Computed values

HSE06+BSE gives ordered Sn0.5Ge1.5O3 in R3 (external pressure of 0.5 GPa) (remark: doubtful: the reference from which the result counts may be unsound) a lowest direct exciton binding energy of 0.428 eV.